| Formula | Space group | System | Theory | Remark | Result |
|---|---|---|---|---|---|
| SrSnF6 (strontium tin fluoride) | Fm-3m | H in an interstitial position | r2SCAN with HSE06 band edges | - | (1+/1−) thermodynamic transition level above the valence band edge 5.99 eV; (1+/1−) thermodynamic transition level below the conduction band edge 2.11 eV |
| Pd2NiGa intermetallic | Fmmm | - | r2SCAN | - | mean Bader charge on palladium atoms -0.38 e; mean Bader charge on nickel atoms 0.12 e; mean Bader charge on gallium atoms 0.64 e |
| Co2NiRh5 intermetallic | I4/mmm | - | r2SCAN | - | optical reflectivity R at 450 nm 71 %; optical reflectivity R at 550 nm 74 %; optical reflectivity R at 633 nm 74 %; optical reflectivity R at 650 nm 74 % |
| Al3Sn intermetallic | Pm-3m | - | HSE12 | - | electronic density of states near the Fermi level (within about 0.2 eV) 0.320 states/eV per atom |
| Sr4Cu2O7 | P21/c | F on O's site, site 4e at 0.31 0.73 0.19 | r2SCAN with HSE06 band edges | further charges may be stable | zero-phonon energy for hole capture at a centre of charge 0 1.27 eV; relaxation energy E_rel (hole capture, initial charge 0) 0.34 eV; average vibrational quantum for hole capture by a center of charge 0 47 meV; lower-bound estimate of the Huang–Rhys parameter S for hole trapping in charge state 0 7.2; classical energy barrier for hole capture by multiphonon emission at charge 0 0.64 eV; emission peak energy for radiative hole capture in charge state 0 0.93 eV |
| NbNiB (niobium nickel boride) | Cmcm | - | r2SCAN | - | dω_max/dP 4.6 cm-1/GPa; Grüneisen constant of the highest-frequency vibration 1.47; smallest Gruneisen parameter of phonon modes at 50 cm-1 and above 1.21; incompressibility 253 GPa |
| RuCuZn2 intermetallic | R-3m | (11-20) surface, 13.4 Å slab | HSEsol | - | computed electronic band gap 0.00 eV |
| Mg2SbN | R-3m | - | r2SCAN+SOC | - | computed electronic band gap 0.00 eV |
| Co3B (cobalt boride) | Pnma | dilute substitutional O impurity at the B site | r2SCAN | with a chemical potential of -0.57 eV for the replaced atom | enthalpy of solution from the pure element -0.20 eV |
| MnCo5P (manganese cobalt phosphide) | P4/mmm | - | PET-OMat-S (machine-learned potential) | - | formation energy -0.14 eV atom⁻¹ |
| PbBiO5P | P-1 | - | r2SCAN | - | me* 0.73 mₑ |
| Fr2Rh3S4 (francium rhodium sulfide) | Fmmm | - | r2SCAN+rVV10 | - | saturation magnetization 0.15 T |